Within HSE06 with spin-orbit coupling, orthorhombic NaBi(CO3)2 in Pmc21, No. 26 is found to have a CB-edge spin splitting Δ_c from HSE06 of 9 meV, a HSE06 linear spin-splitting constant α_CBM of 0.16 eV Å, a Rashba character of the spin texture around the conduction band minimum in HSE06 of 32 %, a fraction of the CBM spin texture along a single axis (HSE06) of 97 %, an overall single-axis fraction of the CBM spin texture (HSE06) of 94 % and a valley splitting at the valence band maximum (HSE06) of 0.000 meV.